Calculated properties

CaIrF6 [R-3] was studied in DFT (r2SCAN) (remark: the magnetic order is undecided), where its total magnetic moment equals 1.00 μB/formula unit.
thiogallate-type cadmium aluminum selenide was studied in DFT (r2SCAN), where its total magnetic moment equals 0.00 μB/formula unit.
Within vdW-DF-cx+U+SOC, GdAg2In [Fm-3m] (remark: other calculations of this phase find no net moment) is found to have a net moment of 7.15 μB/formula unit.
stannite Ag2ZnSiS4 was studied in DFT (r2SCAN), where its net magnetic moment equals 0.00 μB per formula unit.
BaSr2AlO4F [I4/mcm] was studied in DFT (r2SCAN), where its magnetic moment per formula unit equals 0.00 μB.
Within DFT (r2SCAN), Mg6CdHf(BO3)6 [R-3] is found to have a magnetic moment per formula unit of 0.00 μB.
CsCl-type CoSi [Pm-3m] was studied in DFT (PBE), where its total spin moment per formula unit equals 0.6 μB.
Sc2MnNi3 [P63/mmc] was studied in SCAN+rVV10, where its net magnetic moment equals 3.64 μB/formula unit.
Within DFT (r2SCAN), Ir4Cu2Ga9 [R3] is found to have a net moment per formula unit of 0.00 μB.
BaGa3Sn [I4mm] was studied in r²SCAN+rVV10, where its magnetic moment equals 0.00 μB/formula unit.
Fe4PtNi5 [C2/m] was studied in DFT (r2SCAN), where its magnetic moment equals 15.54 μB per formula unit.
Within DFT (PBEsol), zircon-type hafnium orthosilicate is found to have a net moment per formula unit of 0.00 μB.
Mg2SiSe4 [Pnma] was studied in DFT (r2SCAN), where its net magnetic moment equals 0.00 μB per formula unit.
W2CrSi2C5 [P3m1] was studied in hybrid DFT (HSE06) (remark: another spin order may be lower), where its total magnetic moment per formula unit equals 2.10 μB.
Within r²SCAN+rVV10, Pd3Bi2Se2 [C2/m] is found to have a total spin moment of 0.00 μB/formula unit.
Within DFT (r2SCAN), Mn6PtGa [P-6m2] is found to have a magnetic moment of 7.8 μB per formula unit.
NiCuF6 [R-3] was studied in r²SCAN-L, where its net moment per formula unit equals 1.00 μB.
Within DFT (r2SCAN), Fe2Ni2Ir [P4/nmm] (remark: the magnetic order is undecided) is found to have a net magnetic moment of 6.51 μB per formula unit.
Pd5AgAu3In [P4/mmm] was studied in DFT (r2SCAN), where its M_tot equals 0.00 μB per formula unit.
HfZrNi2Ge2 [P-4m2] was studied in DFT (r2SCAN), where its magnetic moment equals 0.00 μB per formula unit.
Within DFT (PBEsol), IrCo5 [Cmmm] is found to have a net moment of 7.94 μB/formula unit.
Within DFT (r2SCAN), Ca2PdPt2 [Immm] is found to have a magnetic moment per formula unit of 0.00 μB.
Within DFT (PBEsol), FeRh3Al2 [P4/mmm] is found to have a net moment per formula unit of 4.08 μB.
La3TiAl2O9 [P-3m1] was studied in rMS-RPBEl (remark: another spin order may be lower), where its total spin moment equals 0.98 μB per formula unit.
NaCrN2 [R-3m] was studied in DFT (r2SCAN), where its net moment equals 1.01 μB/formula unit.
NiGeSe [P213] was studied in DFT (PBE), where its total magnetic moment equals 0.00 μB/formula unit.
Within DFT (PBEsol), Nb3Co3Ge2Si [P-6] (remark: doubtful; another spin order may be lower) is found to have a total magnetic moment of 0.58 μB per formula unit.
Within WC, Mn2FeNi9 [P4/mmm] is found to have a total magnetic moment of 14.90 μB per formula unit.
Within DFT (r2SCAN), LaBS3 [Pna21] is found to have a net magnetic moment of 0.00 μB/formula unit.
CoPdNi4 [C2/m] was studied in DFT (r2SCAN) (remark: another spin order may be lower), where its total magnetic moment per formula unit equals 5.32 μB.
Within r²SCAN+rVV10, indium zinc sulfide [Cmc21] is found to have a total spin moment of 0.00 μB per formula unit.
Lu2Mg3O6 [Cmc21] was studied in DFT (r2SCAN), where its net moment per formula unit equals 0.00 μB.